We ran HSE06 with spin–orbit coupling on CdS0.125Te0.875/Cd0.5625Mg0.4375Se0.3125Te0.6875 on CdTe(001) and found that its CBO (Cd<sub>0.5625</sub>Mg<sub>0.4375</sub>Se<sub>0.3125</sub>Te<sub>0.6875</sub> − CdS<sub>0.125</sub>Te<sub>0.875</sub>) is 0.332 eV, its VBO (CdS<sub>0.125</sub>Te<sub>0.875</sub> − Cd<sub>0.5625</sub>Mg<sub>0.4375</sub>Se<sub>0.3125</sub>Te<sub>0.6875</sub>) is 0.276 eV, its theoretical bandgap of CdS<sub>0.125</sub>Te<sub>0.875</sub> is 1.099 eV and its theoretical bandgap of Cd<sub>0.5625</sub>Mg<sub>0.4375</sub>Se<sub>0.3125</sub>Te<sub>0.6875</sub> is 1.708 eV.